Formula	Symmetry	System	Functional	Electronic heat capacity coefficient γ [mJ/(mol K²)]
SrRu2S4O2	C2	-2% biaxial strain in the (001) plane	PBEsol+DMFT	9.558